Computed values

CdAlSbTe in #160 by r²SCAN => shear modulus 22 GPa, Young modulus 58 GPa
YZrSn in #129 by r²SCAN => volume-normalised absorption cross-section of a small spherical particle in water over 400–700 nm 16 μm²/μm³, volume-normalised absorption cross-section of a small spherical particle in water over 700–1350 nm 5.9 μm²/μm³
Sr3Pd7Cu2 in #166 by r²SCAN => electric field gradient Vzz at Cu -4.71 ×10²¹ V/m², asymmetry parameter of the electric field gradient at Cu 0.00, magnitude of the Cu quadrupole coupling constant 25.1 MHz, position of the highest-frequency peak in the copper NQR spectrum 12.5 MHz
NaZnUN3 in P21/m by HSE => calculated direct gap Eg^dir 2.35 eV, calculated energy gap including spin-orbit interaction 2.16 eV, calculated min. direct gap (incl. SOC) 2.21 eV
a-Zr0.86Hf0.14O2 by r²SCAN+rVV10 (remark: a learned potential made the glass) => harmonic lattice specific heat CV at 100 K 0.161 kJ/(kg K), harmonic lattice specific heat CV at 150 K 0.254 kJ/(kg K), harmonic lattice specific heat CV at 200 K 0.327 kJ/(kg K), harmonic lattice specific heat CV at 250 K 0.381 kJ/(kg K), harmonic lattice specific heat CV at 300 K 0.419 kJ/(kg K), harmonic lattice specific heat CV at 400 K 0.468 kJ/(kg K)
BaPdGeSi2 in #107 by r²SCAN => intensity reflection coefficient at 450 nm 51 %, intensity reflection coefficient at 550 nm 47 %, intensity reflection coefficient at 633 nm 46 %, intensity reflection coefficient at 650 nm 46 %
dolomite-type barium titanium borate, n-type carriers by HSE06 + spin-orbit coupling => thermopower at 600 K for a doping level of 1e+18 cm⁻³ -722 uV/K, thermopower at 600 K for a doping level of 1e+19 cm⁻³ -524 uV/K, thermopower at 600 K for a doping level of 1e+20 cm⁻³ -326 uV/K, thermopower at 600 K for a doping level of 1e+21 cm⁻³ -138 uV/K
Al3Sb2As in #8 by MACE-MPA-0 (machine-learned potential) => frequency of the lowest Γ-point optical mode (negative values denote imaginary frequencies) 51.58 1/cm
Pd9Ge2Bi in #123 by r²SCAN => electric field gradient Vzz at Ge -1.08 ×10²¹ V/m², asymmetry parameter of the electric field gradient at Ge 0.00, magnitude of the Ge quadrupole coupling constant 5.11 MHz, position of the highest-frequency peak in the germanium NQR spectrum 0.852 MHz, electric field gradient Vzz at Bi 12.8 ×10²¹ V/m², asymmetry parameter of the electric field gradient at Bi 0.00
CoMn2SiO4 in #8 by r²SCAN+U => cv at 298 K 0.584 kJ/(kg K)
Nb8Cd in #139 by GGA-PBEsol => D(E) averaged from about 0.2 eV below to about 0.2 eV above EF 0.984 states/eV per atom, shear modulus (VRH average) 40.37 GPa, polycrystalline Young's modulus (Hill) 112.3 GPa, elastic constant C11 210.2 GPa, elastic constant C12 169.7 GPa, elastic constant C13 132.6 GPa
Zr2AuAl in #139 by r²SCAN => distance between the nearest zirconium and aluminum atoms 3.00 angstrom, distance between the nearest zirconium and gold atoms 3.00 angstrom